Simulation summary

1. In<sub>2</sub>TiZr<sub>2</sub> (C2/m, no. 12): r²SCAN closest Ti–In contact distance 2.95 Å, closest Zr–Ti contact distance 3.00 Å
2. V<sub>2</sub>KBr<sub>8</sub> (C2/m, no. 12): r²SCAN+U+rVV10 closest V–Br contact distance 2.33 Å, closest K–Br contact distance 3.28 Å
3. SnZr<sub>4</sub>GeC<sub>2</sub> (P-6m2, no. 187): r²SCAN closest Zr–C contact distance 2.31 Å, closest Zr–Ge contact distance 2.88 Å, closest Zr–Sn contact distance 3.10 Å
4. Mn<sub>9</sub>Nb<sub>2</sub>Zr (R-3m, no. 166): r²SCAN closest Mn–Mn contact distance 2.45 Å, closest Nb–Mn contact distance 2.87 Å, closest Zr–Mn contact distance 2.92 Å
5. Bi2SbSe4 (C2/m): r²SCAN+rVV10 closest Sb–Se contact distance 2.84 Å, closest Bi–Se contact distance 2.86 Å
6. ordered LiHg<sub>0.2</sub>Cd<sub>0.8</sub> (P4/mmm, no. 123): r²SCAN closest Li–Hg contact distance 2.81 Å, closest Li–Cd contact distance 2.85 Å
7. CuS<sub>3</sub>O<sub>9</sub> (Cc, no. 9): r²SCAN closest S–O contact distance 1.42 Å, closest Cu–O contact distance 1.96 Å
8. SnAcRbSe<sub>3</sub> (P2<sub>1</sub>/m, no. 11): r²SCAN+rVV10 closest Sn–Se contact distance 2.64 Å, closest Ac–Se contact distance 3.06 Å, closest Rb–Se contact distance 3.45 Å
9. NbI2Br2Cl (P-1): r²SCAN+rVV10 closest Nb–Cl contact distance 2.33 Å, closest Nb–Br contact distance 2.44 Å, closest Nb–I contact distance 2.65 Å
10. AlTiHf<sub>2</sub>N (P4/mmm, no. 123): r²SCAN closest Ti–N contact distance 2.01 Å, closest Hf–N contact distance 2.22 Å, closest Hf–Al contact distance 3.00 Å
11. C<sub>8</sub>H<sub>5</sub>ClN<sub>2</sub>O (P2<sub>1</sub>/c, no. 14): r²SCAN+rVV10 closest H–N contact distance 1.04 Å, closest C–H contact distance 1.08 Å, closest C–O contact distance 1.24 Å, closest C–N contact distance 1.29 Å, closest C–C contact distance 1.38 Å, closest C–Cl contact distance 1.73 Å
12. RbAgCrTe3 (P2_1/m): r²SCAN+rVV10 closest Cr–Te contact distance 2.74 Å, closest Ag–Te contact distance 2.75 Å, closest Rb–Te contact distance 3.62 Å
13. NbRaFrS<sub>4</sub> (P2<sub>1</sub>/m, no. 11): r²SCAN+rVV10 closest Nb–S contact distance 2.26 Å, closest Ra–S contact distance 3.26 Å, closest Fr–S contact distance 3.64 Å
14. Li<sub>2</sub>Cs<sub>3</sub>F<sub>6</sub> (I4/mmm, no. 139): r²SCAN closest Li–F contact distance 1.87 Å, closest Cs–F contact distance 2.92 Å
15. HfCr2Al5 (I4/mmm): r²SCAN closest Cr–Al contact distance 2.63 Å, closest Hf–Al contact distance 2.85 Å
16. SnRh<sub>2</sub>Sb (Pmn2<sub>1</sub>, no. 31): r²SCAN closest Rh–Sb contact distance 2.60 Å, closest Rh–Sn contact distance 2.63 Å